Formula	Space group	Theory	Remark	Result
perovskite KCoF₃	-	vdW-DF-cx	-	cell volume V 66.75 Å³; number of atoms in the cell 5
HfNbC₂	P6̄m2	PBEsol	-	unit-cell volume (4 atoms) 48.13 Å³; volume per atom 12.03 Å³
HfO2	P42/nmc	revPBE	-	cell volume 68.82 Å³; number of formula units Z 2
Ba₂SnO₄	Fddd	r2SCAN+rVV10	-	unit-cell volume (56 atoms) 1113 Å³; volume per atom 19.87 Å³
CePrBr₅	P2₁/m	r2SCAN+rVV10	-	volume of the unit cell 438.3 Å³; number of atoms in the cell 14
HgMg₂S₃	P3m1	r2SCAN+rVV10	-	conventional cell volume 141.0 Å³; number of atoms in the cell 6
Ra₂AcBiO₆	R3̄	r2SCANh	-	cell volume (hexagonal axes) 543.3 Å³; number of formula units Z 3
AuAlTe2	R-3m	PET-OMAD-S (machine-learned potential)	-	unit-cell volume (hexagonal axes) 282.3 Å³; number of formula units Z 3
Pt₈Zr	I4/mmm	PBEsol	-	volume of the conventional unit cell 277.6 Å³; number of formula units Z 2
FePdPt2	P4/mmm	PBEsol	not the ground state	cell volume (4 atoms) 56.84 Å³
Zr₂PtPdAlGa	Amm2	r2SCAN	-	conventional cell volume 206.0 Å³; number of atoms in the cell 12
Sc₄Se₃Te₃	C2	PBEsol	-	cell volume V 505.5 Å³; number of formula units Z 2